DFT results

When ZrK2Se3 (C2/m) is calculated with r²SCAN with independent particles and HSE06's gap, at 589 nm, the double refraction at 589 nm (if that is longer than the direct-gap wavelength) is 0.116 and the index of refraction at λ = 589 nm (if hν is below the direct bandgap) is 2.27.
When TaAs2S2 (R3m) is calculated with anisotropic Eliashberg theory in PBEsol, the Tc (aniso. Eliashberg) is 8.0 K.
When Be2RbCsO3 (C2/m) is calculated with r²SCAN+rVV10, the mass density is 3.95 g/cc, the energy above the convex hull of competing phases is 33 meV per atom and the energy of cohesion is 4.85 eV per atom.
When SrIr2Ga2 (I4/mmm) is calculated with r²SCAN, the K0 is 126 GPa.
We ran r²SCAN on InMgCa (P-62m) and found that its solar-weighted absorptance of a planar surface is 36 %, its Q_LSP (−ε′/ε″) at 532 nm is 0.48, its reflectivity at 532 nm is 61 %, its light transmittance τv of a layer of thickness 10 nm under daylight illumination is 25 % and its polarization-dependent reflectance difference (532 nm) is 10 points.
When potassium hexafluoroarsenate (R-3m) is calculated with GW (G0W0@PBE), the computed Eg^dir is 9.928 eV.
We ran r²SCAN on Lu3Rb5F14 (P4/mnc) and found that its net spin moment is 0.00 μ_B/atom.
When Ga2PdLi (Fm-3m) is calculated with PET-OMAD-S (machine-learned potential), the lowest zone-center optical phonon frequency (negative if imaginary) is 144.1 cm⁻¹.
We ran r²SCAN+rVV10 on AgLi4Cl5 (C2/m) and found that its mass density is 2.97 g/cc, its energy above the convex hull of competing phases is 19 meV per atom and its energy of cohesion is 3.44 eV per atom.
We ran r²SCAN on CsPb7 (R-3m) and found that its V/N is 37.4 Å^3/atom.
When CaNa2C4 (P-4m2) is calculated with r²SCAN, the computed lowest direct bandgap is 3.87 eV.
We ran r²SCAN+rVV10 on AuSbAsCl (P3m1) (at 4 gigapascals) and found that its mean density of states in a window of roughly ±0.4 eV centred on EF is 0.383 states/eV per atom.
We ran GGA-PBEsol on Tl2InGaSe4 (I-42m) and found that its orientationally averaged effective hole mass (harmonic average) is 0.447 mₑ, its G_VRH is 14.86 GPa, its isotropic Young's modulus in the Voigt–Reuss–Hill (VRH) scheme is 38.49 GPa, its maximum zone-centre vibrational frequency of the computational cell is 247.7 cm⁻¹, its ΔE_mix vs. I4/mcm TlInSe2 and I4/mcm TlGaSe2 is 1.182 meV per atom and its Voigt-Reuss-Hill Poisson ratio ν_VRH is 0.295.
We ran linear response in PBEsol on RhBe2 (I4/mmm) and found that its electron-phonon coupling constant λ is 0.35.
When ZnMg2O3 (I4/mmm) is calculated with PBE+D3(BJ), the V/N is 9.5 Å^3/atom.
We ran r²SCAN on ScCo3C (Pm-3m) and found that its mass density is 6.90 g/cc, its energy above the convex hull of competing phases is 84 meV per atom, its energy of cohesion is 5.34 eV per atom and its DOS at the Fermi level is 0.45 per eV per atom.